Computed values

r2SCAN+U run on MnO in Iba2 finished: largest site-resolved magnetic moment = 4.01 μB, saturation magnetisation μ_0M_s = 0.00 T, energetic preference for ferromagnetism over the lowest-lying alternative ordering = -112 meV per magnetic atom; vs expt.: MnO (Fm-3m): ordered moment = 4.58 μB (for Mn)